Calculated properties

InGeTe3 in P21/m was studied in DFT-r2SCAN, where its unit cell volume (Z = 2) equals 318.9 Å³.
Within DFT-r2SCAN, Sn2Ta2O7 in C2/c is found to have a unit cell volume of 667.0 Å³ and a number of atoms in the cell of 44.
Within DFT-PBE, V5Li2F12 in P312 is found to have a unit cell volume (Z = 1) of 225.5 Å³ and a volume per atom of 11.87 Å³.
SnLa2SrO6 in R-3 was studied in DFT-HSE06, where its unit cell volume (hexagonal axes, Z = 3) equals 469.5 Å³.
NbTaCl6Br2 in C2 was studied in r2SCAN+D3(BJ), where its unit cell volume equals 514.0 Å³, its number of formula units Z equals 2 and its volume per atom equals 25.70 Å³.
Within MACE-MPA-0 (machine-learned potential), GeO2 in Cc is found to have a unit cell volume (24 atoms) of 412.6 Å³.
CrAlSbO6 in P42nm was studied in r2SCAN+U, where its unit cell volume (Z = 2) equals 179.1 Å³ and its volume per atom equals 9.950 Å³.
WSe4 in C2/c was studied in r2SCAN+rVV10, where its unit cell volume (20 atoms) equals 443.6 Å³.